{"compound": "Al3PAs2", "space_group": "P3m1, No. 156", "method": "AM05", "cell volume V (6 atoms) [Å³]": 134.4}
{"compound": "LiScTi2O6", "space_group": "Pmc21, No. 26", "method": "DFT-r2SCAN", "cell volume V [Å³]": 203.0, "number of atoms in the cell": 20}
{"compound": "Al", "method": "EAM (force field)", "cell volume V (4 atoms) [Å³]": 66.44}
{"compound": "PbSi3Ge8", "space_group": "P1, No. 1", "method": "DFT-HSE06", "cell volume V (12 atoms) [Å³]": 279.6}
{"compound": "Pt", "method": "DFT-PBE", "cell volume V [Å³]": 62.43, "number of atoms in the cell": 4}
{"compound": "MgSc3O4", "space_group": "Pm-3m, No. 221", "method": "DFT-r2SCAN", "cell volume V (8 atoms) [Å³]": 86.08}
{"compound": "LiGdPb6", "space_group": "P63/mmc, No. 194", "method": "DFT-r2SCAN", "cell volume V [Å³]": 456.0, "number of formula units Z": 2, "volume per atom [Å³]": 28.50}
{"compound": "Sr2Ag(AsO4)2", "space_group": "C2/m, No. 12", "method": "DFT-r2SCAN", "cell volume V [Å³]": 415.0, "number of formula units Z": 2, "volume per atom [Å³]": 15.96}
{"compound": "TaNb2Te4", "space_group": "P21/m, No. 11", "method": "r²SCAN+rVV10", "cell volume V (Z = 2) [Å³]": 362.7, "volume per atom [Å³]": 25.91}
{"compound": "InAlN2", "space_group": "P3m1, No. 156", "method": "DFT-PBE", "cell volume V [Å³]": 52.91, "number of formula units Z": 1}
{"compound": "ZnNi(CN)4", "space_group": "P42/mmc, No. 131", "method": "DFT-r2SCAN", "cell volume V [Å³]": 712.6, "number of atoms in the cell": 20}
{"compound": "Li2CdPb", "space_group": "Fm-3m, No. 225", "method": "PET-OMat-S (machine-learned potential)", "cell volume V [Å³]": 322.9, "number of formula units Z": 4}
{"compound": "PtCuGe2", "space_group": "Pnnm", "method": "RPBE", "cell volume V [Å³]": 137.0, "number of atoms in the cell": 8}
{"compound": "ScZr2Ir2AgSnSb2", "space_group": "Imm2, No. 44", "method": "HSEsol", "cell volume V [Å³]": 376.4, "number of atoms in the cell": 18, "volume per atom [Å³]": 20.91}
{"compound": "TiW6Cr", "space_group": "P4/mmm, No. 123", "method": "DFT-r2SCAN", "cell volume V [Å³]": 122.6, "number of atoms in the cell": 8}
{"compound": "K2Cu2SeTe", "space_group": "P4mm", "method": "PET-OMAD-S (machine-learned potential)", "cell volume V [Å³]": 145.1, "number of atoms in the cell": 6}